Computed values

NdVO₃ (P1̄, No. 2) by r²SCAN+U -> Neel temperature without 4f moments 87 K, mean field temperature without 4f moments 130 K, Curie Weiss temperature without 4f moments -22 K, magnon bandwidth 57 meV, fastest magnon speed 11 km/s, slowest magnon speed 5.3 km/s
TmCoSi (Pnma, No. 62) by r²SCAN (remark: The state that began with all its spins parallel has moments of quite other sizes, and lies 23 meV per spin above this order in r2SCAN, which is far less than in the model. So its spins don't follow the model, and none of these values can be relied on) -> Neel temperature without 4f moments 183 K, mean field temperature without 4f moments 256 K, Curie Weiss temperature without 4f moments -176 K, magnon bandwidth 362 meV, fastest magnon speed 79 km/s
Ba₂Nd₂Cu₂Ti₂O₁₁ (P4/mmm, No. 123) by r²SCAN -> Neel temperature without 4f moments 208 K, mean field temperature without 4f moments 365 K, Curie Weiss temperature without 4f moments -313 K, magnon bandwidth 427 meV, fastest magnon speed 130 km/s, slowest magnon speed 1.4 km/s
BaNd₂MnS₅ (I4/mcm, No. 140) by r²SCAN -> Neel temperature without 4f moments 78 K, mean field temperature without 4f moments 108 K, Curie Weiss temperature without 4f moments -107 K, magnon bandwidth 11 meV, fastest magnon speed 8.7 km/s, slowest magnon speed 4.9 km/s